DFT results

We ran PBE on α-germanium telluride and found that its unit cell volume (hexagonal axes, 6 atoms) is 170.3 Å³.
When orthorhombic SnC2O6 (space group C222) is calculated with PBEsol, the unit cell volume is 216.0 Å³ and the number of formula units Z is 2.
We ran PBEsol on cubic Mg4HfSiO8 (space group F-43m) and found that its unit cell volume (Z = 4) is 588.2 Å³ and its volume per atom is 10.50 Å³.
We ran PET-OMAD-S (machine-learned potential) on orthorhombic InGaAl2As2Sb2 (space group Fmm2) and found that its unit cell volume is 865.3 Å³ and its number of formula units Z is 4.
When Ga4AlAsSb4 (space group Cm) is calculated with LDA, the unit cell volume is 539.9 Å³ and the number of atoms in the cell is 20.
When cubic TaPtCuAl (space group F-43m) is calculated with MACE-MPA-0 (machine-learned potential), the unit cell volume is 239.7 Å³, the number of atoms in the cell is 16 and the volume per atom is 14.98 Å³.
We ran SevenNet-l3i5 (machine-learned potential) on rhombohedral Ga3InO6 (space group R3) and found that its unit cell volume (hexagonal axes) is 324.3 Å³, its number of formula units Z is 3 and its volume per atom is 10.81 Å³.
We ran r²SCAN on tetragonal Cs2PbCdO4 (space group I-4) and found that its unit cell volume (16 atoms) is 349.3 Å³ and its volume per atom is 21.83 Å³.